Compound & Space group & System & Method & Remark & Result \\
\hline
K2LiPt2O6 & C2/m & - & DFT (r2SCAN) & - & mean atomic volume 14 Å³/atom \\
C16H6O8Pb2 & C2/m, #12 & mobile electrons & HSE06 + spin-orbit coupling & - & maximum S²σ/τ at 300 K 6.7 ×10¹⁰ W/(m K² s); maximum S²σ/τ at 600 K 14 ×10¹⁰ W/(m K² s); maximum S²σ/τ at 900 K 19 ×10¹⁰ W/(m K² s) \\
HfTa4C5 & I4/m, #87 & - & DFT (r2SCAN) & - & average DOS within approximately ±0.4 eV of the Fermi level 0.280 states/eV per atom \\
NbS & P63/mmc, #194 & initial structure: wurtzite & rSCAN & doubtful & average DOS within approximately ±0.2 eV of the Fermi level 1.070 states/eV per atom \\
LiHfRh4Ga2 & P4/mmm, #123 & (112) slab & DFT (r2SCAN) & - & vacuum work function 4.3 eV \\
a-Ge25Sb15Se60 & - & - & r²SCAN+rVV10 & a learned potential made the glass & dielectric constant (electronic part) 8.70; ε(0) 17.1 \\
Ba3Bi2TeO9 & P-3c1, #165 & - & B3LYP & - & calculated band-gap energy 3.7 eV \\
Cu2HgSiTe3S & Cm & Cu vacancy & r²SCAN+rVV10 with HSE06 band edges & - & (0/−1) charge transition level above the VBM 0.02 eV; (0/−1) charge transition level below the CBM 0.77 eV \\
CrV2O6 & P-1, #2 & - & r²SCAN+U & - & energy above the convex hull 58 meV per atom; volumetric mass density 3.60 g/cm3 \\
Ca2SnGeSe4 & P2/m, #10 & - & r²SCAN+rVV10 & - & single-crystal elastic constant C46 17.5 GPa \\
Na2ScCrS4 & P2/m, #10 & - & DFT (r2SCAN) & - & electron m* (∥ b) 0.73 m₀; effective electron mass at 6° to the a* axis 1.2 m₀; effective electron mass at 6° to the c direction 3.0 m₀ \\
Y6P3SeS2 & C2/m, #12 & - & DFT (r2SCAN) & - & unscreened free-electron (Drude) plasma energy 4.66 eV; minimum unscreened plasma energy over polarizations 4.20 eV; position of the lowest plasmon resonance 1.84 eV; width of the transparency window above the plasmon 0.43 eV; absorptance averaged over the solar spectrum in the opaque limit 50 %; T_lum (film thickness 10 nm) 83 % \\
Ca2Zn4AlGa3 & C222 & - & DFT (r2SCAN) & - & frequency of the lowest Γ-point optical mode (negative values denote imaginary frequencies) 71.90 cm^-1 \\
GeNb3S6 & P63/mcm & - & DFT (r2SCAN) & - & electronic density of states at the Fermi level N(E_F) 0.29 per eV per atom \\
SrAuScTe3 & P21/m, #11 & - & r²SCAN + spin-orbit coupling & The undoped crystal's own electrons and holes change the coefficient by 10 μV/K or more up to 10¹⁹ per cm³ at 600 K and up to 10¹⁹ at 900 K, and the second set's often at heavier doping and lower temperature too. Those values hang on the gap, and on giving electrons and holes the same relaxation time. r2SCAN usually makes a gap too narrow. HSE06 gives these bands a gap of 0.57 eV & S (undoped, 300 K) 110 μV/K; S (undoped, 600 K) 43 μV/K; S (undoped, 900 K) 15 μV/K \\
CaSc4Rh5 & P4/mmm, #123 & - & DFT (r2SCAN) & - & shear modulus of elasticity 56.0 GPa; modulus of elasticity 146 GPa; ν 0.31; volumetric mass density 7.12 g/cm3; bulk modulus under hydrostatic loading 126 GPa; A^U 0.11 \\